r2SCAN gives PrMgNi4H4 (Pmn21) a N_5d(E$_F$) of Pr in states/(eV·Pr atom) of 0.20, a N_3d(E$_F$) of Ni in states/(eV·Ni atom) of 0.32 and a N_1s(E$_F$) of H in states/(eV·H atom) of 0.036.
r2SCAN predicts that Al$_2$GaSc$_2$ (Amm2, no. 38) has a N_3d(E$_F$) of Sc in states/(eV·Sc atom) of 0.95, a N_4s(E$_F$) of Ga in states/(eV·Ga atom) of 0.019, a N_4p(E$_F$) of Ga in states/(eV·Ga atom) of 0.22 and a N_3p(E$_F$) of Al in states/(eV·Al atom) of 0.20.
r2SCAN gives Ge$_5$PY$_8$ (I-4, no. 82) a N_4d(E$_F$) of Y in states/(eV·Y atom) of 1.19, a N_4s(E$_F$) of Ge in states/(eV·Ge atom) of 0.009, a N_4p(E$_F$) of Ge in states/(eV·Ge atom) of 0.088 and a N_3p(E$_F$) of P in states/(eV·P atom) of 0.060.
r2SCAN gives LaMg2Au2Ge2 (R-3m) a N_5d(E$_F$) of La in states/(eV·La atom) of 0.54, a N_4f(E$_F$) of La in states/(eV·La atom) of 0.092, a N_5d(E$_F$) of Au in states/(eV·Au atom) of 0.042, a N_4s(E$_F$) of Ge in states/(eV·Ge atom) of 0.014 and a N_4p(E$_F$) of Ge in states/(eV·Ge atom) of 0.19.
r2SCAN predicts that BGa$_2$LaRu$_2$ (P4/mmm, no. 123) has a N_5d(E$_F$) of La in states/(eV·La atom) of 0.30, a N_4f(E$_F$) of La in states/(eV·La atom) of 0.052, a N_4d(E$_F$) of Ru in states/(eV·Ru atom) of 0.31, a N_4s(E$_F$) of Ga in states/(eV·Ga atom) of 0.024, a N_4p(E$_F$) of Ga in states/(eV·Ga atom) of 0.15 and a N_2p(E$_F$) of B in states/(eV·B atom) of 0.032.
r2SCAN gives Sc4Fe3In16 (P4/mmm) a N_3d(E$_F$) of Sc in states/(eV·Sc atom) of 0.63, a N_3d(E$_F$) of Fe in states/(eV·Fe atom) of 1.02, a N_5s(E$_F$) of In in states/(eV·In atom) of 0.056 and a N_5p(E$_F$) of In in states/(eV·In atom) of 0.19.
r2SCAN predicts that B$_2$Ca$_3$GePd$_9$ (P-3m1, no. 164) has a N_3d(E$_F$) of Ca in states/(eV·Ca atom) of 0.17, a N_4d(E$_F$) of Pd in states/(eV·Pd atom) of 0.19, a N_4s(E$_F$) of Ge in states/(eV·Ge atom) of 0.023, a N_4p(E$_F$) of Ge in states/(eV·Ge atom) of 0.80 and a N_2p(E$_F$) of B in states/(eV·B atom) of 0.39.
r2SCAN predicts that B$_2$LuRu$_3$ (P6/mmm, no. 191) has a N_5d(E$_F$) of Lu in states/(eV·Lu atom) of 0.13, a N_4f(E$_F$) of Lu in states/(eV·Lu atom) of 0.007, a N_4d(E$_F$) of Ru in states/(eV·Ru atom) of 1.01 and a N_2p(E$_F$) of B in states/(eV·B atom) of 0.12.